First-principles data

Crystal  Space group  System  Functional  Remark  Electron effective mass [m₀]  expt.
C14H20CaO2  Fdd2  -  r2SCAN+rVV10  -  4.00  -
K2LiRhH6  Fm-3m, No. 225  -  DFT-PBEsol  -  0.62  -
FrSbBrF3  P-1  -  DFT (r2SCAN)  -  1.10  -
C36H34CoN2O6  P-1, No. 2  -  r2SCAN+rVV10  -  2.70  -
chalcopyrite silver thiogallate  I-42d, No. 122  (110) biaxial strain, ε = -1.6%  hybrid DFT (HSE06)  -  0.19  -
InGaS3  P6_1, No. 169  (0001) biaxial strain, ε = +1%  DFT (r2SCAN)  -  0.26  -
Cs2PaSe3  Cmcm  -  r2SCAN+rVV10  -  36.00  -
Mo3WO12  Cm, No. 8  (001) biaxial strain, ε = +3%  rev-vdW-DF2  doubtful  1.27  -
SiO2  C2/m  -  DFT (r2SCAN)  -  0.66  SiO2 (amorphous): electron mass 0.5 m_e (film, tunnelling effective mass, thermally grown thin oxide, Fowler-Nordheim tunnelling)
BaIn2As2O7  R32, No. 155  -  DFT (r2SCAN)  -  1.40  -
Bi(TeO3)F  P2_1/m, No. 11  -  DFT (r2SCAN)  -  1.20  -
Cs3B6H12Se4Br  P63mc  -  DFT (r2SCAN)  -  2.10  -